CsLiGa<sub>2</sub>I<sub>8</sub> (R-3) by r2SCAN+rVV10 -> field gradient Vzz (Cs) 0.44 ×10²¹ V/m², field gradient's asymmetry (Cs) 0.00, quadrupole coupling size (Cs) 0.036 MHz, highest NQR line (Cs) 0.008 MHz, field gradient Vzz (Li) -0.007 ×10²¹ V/m², field gradient's asymmetry (Li) 0.00